DFT results

rock-salt ZrN [Fm-3m] by MS2 => volume of the conventional unit cell (8 atoms) 95.66 Å³, volume per atom 11.96 Å³
AlBN2 [Imm2] by PBE+D3(BJ) => volume of the conventional unit cell 307.2 Å³, number of formula units Z 8
CuSc2Si3 [P6/mmm, No. 191] by DFT-r2SCAN => volume of the conventional unit cell (12 atoms) 197.6 Å³
TaLaZn2N4 [I-4m2, No. 119] by MACE-MPA-0 (machine-learned potential) => volume of the conventional unit cell 212.4 Å³, number of formula units Z 2, volume per atom 13.28 Å³
LiNbO2 [P-6m2] by DFT-r2SCAN => volume of the conventional unit cell 39.16 Å³, number of formula units Z 1
CsBC7 [Amm2, No. 38] by PET-OMAD-S (machine-learned potential) => volume of the conventional unit cell (Z = 2) 262.0 Å³
Cu3Pt2 [R-3m, No. 166] by DFT-r2SCAN => volume of the conventional unit cell (hexagonal axes) 198.9 Å³, number of atoms in the cell 15
Ni2Na [Fd-3m, No. 227] by DFT-r2SCAN (remark: doubtful) => volume of the conventional unit cell 336.0 Å³, number of formula units Z 8